Calculated properties

B2 GaNi(110) slab, slab: large by the study of adsorption in HSE06 (starting from r²SCAN's structures) -> nitrogen adsorption energy calculated with the HSE06 hybrid functional 1.13 eV, oxygen adsorption energy calculated with the HSE06 hybrid functional 0.89 eV, ΔΔE_ads(N − O) from HSE06 hybrid DFT 0.244 eV